Within r²SCAN+U, ScMn$_3$Cs$_2$F$_{12}$ [R$\bar{3}$m] is found to have a unit-cell volume (hexagonal axes, Z = 3) of 922.3 Å³ and a volume per atom of 17.08 Å³. In$_2$Li$_2$GeS$_6$ [Cc] was studied in AM05, where its unit-cell volume (44 atoms) equals 1010 Å³. Within MACE-MPA-0 (machine-learned potential), PbSnO3 [R32] is found to have a unit-cell volume (hexagonal axes) of 463.3 Å³ and a number of formula units Z of 6. Within DFT (PBEsol), NiLiOS [R3m] is found to have a unit-cell volume (hexagonal axes) of 132.0 Å³, a number of atoms in the cell of 12 and a volume per atom of 11.00 Å³.